Calculated properties

| Formula | Space group | System | Method | Remark | Result | observed |
|---|---|---|---|---|---|---|
| Zr2SiAsSe2 | P-4m2 | - | r2SCAN+rVV10 | - | elastic constant (C11) 183 GPa; elastic constant (C12) 89.4 GPa; elastic constant (C13) 78.9 GPa; elastic constant (C33) 133 GPa; elastic constant (C44) 73.5 GPa; elastic constant (C66) 88.5 GPa | - |
| ScPtSi2 | Pnma | (112) surface | r2SCAN meta-GGA | - | surface energy 1.56 J/m2 | - |
| BiInSnBr6 | P-31c | - | HSE06 hybrid DFT | - | theoretical least direct gap 2.05 eV; theoretical band gap with spin-orbit coupling 1.23 eV; theoretical least direct gap with spin-orbit coupling 1.23 eV | - |
| Pd7Li | Fm-3m | on the lattice of Pd7Ni | HSE06 hybrid DFT | - | density of states within about 0.2 eV of the Fermi level 1.163 states/eV per atom | - |
| CdAlPSe | R3m | - | DFT (PBEsol) | - | volume 23.6 Å³/atom | - |
| BaScCuTe3 | P21/m | - | HSE06 hybrid DFT | - | shortest distance between two atoms 2.673 Å | - |
| CaZrNi10 | Pmmm | - | r2SCAN meta-GGA | - | volume 12.9 Å³/atom | - |
| Mn4O7 | P-1 | - | r2SCAN+U shifted to the HSE06 gap | - | theoretical onset above band gap 0.07 eV; onset of direct absorption at 10 per μm 1.40 eV; direct absorption at 589 nm 33 per μm; efficiency of an ideal solar cell 0.5 μm thick by direct absorption 30.7 % | - |
| Ga2Al2BAs5 | P1 | P1 ordering, 63% unlike pairs | HSE06 hybrid DFT | - | energy relative to the Cm order with 58% unlike pairs -0.085 meV/atom | - |
| NbCoRuIn | F-43m | - | r2SCAN meta-GGA | - | net magnetic moment 0.00 μB/atom | - |
| Ti4AuC2P | P-6m2 | - | r2SCAN meta-GGA | - | reflectance (450 nm) 49 %; reflectance (550 nm) 43 %; reflectance (633 nm) 45 %; reflectance (650 nm) 47 % | - |
| δ′-Ti2N | - | (101) surface | r2SCAN meta-GGA | - | work function 2.85 eV | - |
| AgHg2AlS4 | I-42m | - | HSE06 + SOC | - | undoped Seebeck coefficient (900 K) -669 μV/K | - |
| half-Heusler TiNiGe | F-43m | T = 300 K | r2SCAN meta-GGA | - | lattice thermal conductivity 26 W/(m K); isotopically pure lattice thermal conductivity 30 W/(m K); lattice thermal conductivity in 100 nm grains 15 W/(m K); lattice thermal diffusivity 10 mm²/s; isochoric heat capacity 2.53 MJ/(m³ K); heat capacity weighted anharmonic linewidth percent of frequency 0.31 | - |
| NaTlCa2Cl8 | P2/m | - | r2SCAN+rVV10 | - | energy above hull 24 meV/atom; cohesive energy 3.59 eV/atom; density 3.08 g/cm³; formation energy with spin-orbit coupling -2.043 eV/atom | - |
| Pd2AgZn9 | P4/mmm | - | r2SCAN meta-GGA | - | width of hyperbolic range 0.00 eV; mean interband ε2 from 800 to 2500 nm 17 | - |
| I4/mmm La2O2Te(103) on I4/mmm Ca4As2O(101) | - | - | r2SCAN+rVV10 | - | work of separation 1.18 J/m²; shortest distance across 2.21 Å; interface dipole 0.297 eV | - |
| Ba2SrTi3O9 | Cmm2 | neutral missing barium atom, 30-atom host supercell, chemical potentials taken from the elemental phases | r2SCAN meta-GGA | - | formation energy 9.78 eV | - |
| C11H16Cl3N5Pd | P-1 | missing nitrogen atom, site multiplicity 2, Wyckoff letter i, coordinates 0.1, 0.8, 0.45 | DD-RSH-CAM | - | transition level above valence band (+1/0) 1.34 eV; transition level below conduction band (+1/0) 4.48 eV; transition level above valence band (0/-1) 4.82 eV; transition level below conduction band (0/-1) 0.99 eV | - |
| MnCo5Ga6 | Immm | - | r2SCAN meta-GGA | - | bulk modulus 165 GPa | - |
| GeSbBr8 | R-3m | - | r2SCAN+rVV10 | - | formation energy -0.55 eV/atom | - |
| orthorhombic FeSi2 | - | - | r2SCAN meta-GGA | - | energy above hull 0.0 meV/atom; cohesive energy 4.95 eV/atom; density 5.08 g/cm³ | density = 4.93 g/cm³ (β, orthorhombic, X-ray) |
| K2SrAcO4 | P2/m | - | r2SCAN meta-GGA | - | states at the Fermi level 0.47 per eV per atom | - |
| Zn2MnWN4 | I-42m | - | r2SCAN and HSE06 | - | highest polar longitudinal frequency 820 cm-1 | - |
| CrPd2Rh | P4/mmm | - | TM | - | density of states within about 0.2 eV of the Fermi level 1.421 states/eV per atom; mean Fermi velocity 2.853 10⁵ m/s; spin polarisation near the Fermi level 34.92 %; largest spin moment on one atom 2.811 μB | - |
| MoPdPt | Pmmm | - | r2SCAN meta-GGA | - | states at the Fermi level per eV per atom of its element (Mo 4d) 1.03; states at the Fermi level per eV per atom of its element (Pd 4d) 0.29; states at the Fermi level per eV per atom of its element (Pt 5d) 0.33 | - |
| BaZnBe2(BO3)2F2 | P-3 | - | r2SCAN meta-GGA | - | electron Frohlich coupling 2.98; electron polaron binding 183 meV; electron polaron mass 1.1 m_e; hole Frohlich coupling 7.54; mean longitudinal polar phonon 59 meV | - |
| TiAl2 | I41/amd | manganese on the aluminum site (next to 8 Al and 4 Ti), 1 out of 16 | HSEsol | - | density of states within about 0.4 eV of the Fermi level 0.343 states/eV per atom; spin polarisation near the Fermi level -4.49 %; net spin moment of the cell 3.114 μB; largest spin moment on one atom 3.784 μB | - |
| YCoC2 | Amm2 | - | r2SCAN meta-GGA | - | volume 11.9 Å³/atom | - |
| Mg7Pt2Au2 | Imm2 | - | r2SCAN meta-GGA | - | states at Fermi level with spin-orbit coupling 0.30 per eV per atom | - |
| tetragonal FePd(101)/tetragonal Ag4SiO4(110) interface | - | - | r2SCAN+rVV10 | this method failed a lab check: work of separation | work of separation 2.22 J/m² | - |
| a-Si65H19N16 (mass density 2.004 g cm⁻³) | - | - | r2SCAN+rVV10 | a learned potential made the glass; this method failed its lab check; its conductivities tend to be low | Allen-Feldman thermal conductivity at 300 K 0.559 W/(m K); thermal diffusivity at 300 K 0.351 mm²/s | - |